AgCuCdSiTe4 (I-4) by r2SCAN+rVV10 => decomposition energy (negative if stable) 6 meV/atom
LiCd2InTe4 (Pmn21) by DFT-HSE06 => decomposition energy (negative if stable) 2 meV/atom